Simulation summary

* As1 Br3 K1 [No. 12]: r2SCAN+rVV10 effective electron mass in the b direction 1.9 m_e, conduction-band effective mass along the bc-plane normal 2.3 m_e, m$_e$*[001] 27 m_e
* As1 Ru1 Te1 [No. 14], at T = 600 K: r2SCAN phonon frequency below which 50% of the heat is carried for a grain size of 100 nm 94 cm⁻¹, phonon frequency below which 90% of the heat is carried for a grain size of 100 nm 175 cm⁻¹
* Ga1 N2 Pd1 Ti6 [No. 225]: r2SCAN magnetization 0.14 T, spin polarization at the Fermi level 55 %
* C$_4$H$_8$O$_2$S$_2$ [No. 14]: r2SCAN+rVV10 shifted to the HSE06 gap n (E ∥ b, λ = 589 nm) 1.69, RI at 589 nm (vibration direction 44° from a) 1.71, refractive index (589 nm, 15° from c) 1.79
* Bi3 In1 S6 [No. 160], positive charge carriers (holes): r2SCAN+SOC (remark: The undoped crystal's own electrons and holes change the coefficient by 10 μV/K or more up to 10¹⁸ per cm³ at 600 K and up to 10¹⁹ at 900 K, and the second set's often at heavier doping and lower temperature too. Those values, of which some even have their sign reversed, hang on the gap, and on giving electrons and holes the same relaxation time. r2SCAN usually makes a gap too narrow. HSE06 gives these bands a gap of 0.81 eV) S (900 K, doping 1e+19 cm⁻³) 345 μV K⁻¹, S (900 K, doping 1e+20 cm⁻³) 287 μV K⁻¹, S (900 K, doping 1e+21 cm⁻³) 156 μV K⁻¹
* Cl1 O3 Tl1 [No. 160]: r2SCAN (remark: signs depend on the cell's orientation) electronic contribution to the electro-optic coefficient r51 0.71 pm/V, electronic contribution to the electro-optic coefficient r13 0.61 pm/V, electronic contribution to the electro-optic coefficient r22 -0.64 pm/V, electronic contribution to the electro-optic coefficient r33 -1.49 pm/V
* C3 Ta1 Ti1 V1 [No. 5]: HSE06 cell volume per atom 10 Å³/atom
* Ga5 Hf1 Pt1 [No. 123]: r2SCAN Ga 4p orbital occupancy per atom 2.0, band center ε_4p − E$_F$ of occupied Ga states -4.50 eV
* Rb2PaI2Br4 [I4/mmm]: r2SCAN+rVV10 magnetization M 0.0 μB/atom
* F3 Sb1 [No. 129]: r2SCAN+rVV10 shifted to the HSE06 gap static refractive index n(0) 1.58, optical dielectric constant 2.49, real refractive index (589 nm) 1.62, static electronic birefringence 0.135, optical anisotropy Δn (589 nm) 0.158, Abbe coefficient 22; vs experiment: F3 Sb1 (Ama2): refractive index = 1.62 (at 589 nm, middle principal value)
* Ba2 O6 Ta1 Ti1 [No. 71]: r2SCAN+U magnetization M 0.0 μB/atom
* Ce2 Ge2 In1 [No. 127], neutral vacant cerium site, 30-atom host supercell: PBEsol average outward breathing displacement of the defect's nearest neighbours -0.027 Å, greatest distance moved by any host atom 0.089 Å